Calculated properties

Crystal, Space group, Functional, Result
Mg2Rh2Ge, No. 12, PET-OMat-S (machine-learned potential), unit cell volume 172.6 Å³; number of formula units Z 2; volume per atom 17.26 Å³
Zn2Cd2S2SeTe, Amm2, Stillinger-Weber (force field), unit cell volume 401.8 Å³; number of formula units Z 2